First-principles data

RbLaSe2 (10-14) (R-3m)/GaAs (110) (F-43m); r2SCAN+rVV10 with HSE06 band edges; valence band lineup (RbLaSe2 measured from GaAs) -1.12 eV; conduction band lineup (RbLaSe2 measured from GaAs) 0.447 eV
Fm-3m MgS(100) on Ia-3 Y2O3(110); r2SCAN+rVV10 with HSE06 band edges; valence band lineup (MgS measured from Y2O3) 1.25 eV; conduction band lineup (MgS measured from Y2O3) -0.592 eV
Ga2O3 (100) (C2/m)/SnO2 (101) (P4_2/mnm); r2SCAN+rVV10 with HSE06 band edges (remark: this method missed its lab check); valence band lineup (Ga2O3 measured from SnO2) 0.10 eV
IrF3 (01-12) (R-3c)/RbAlF4 (001) (P4/mbm); r2SCAN+rVV10 with HSE06 band edges; valence band lineup (IrF3 measured from RbAlF4) -0.24 eV; conduction band lineup (IrF3 measured from RbAlF4) -6.67 eV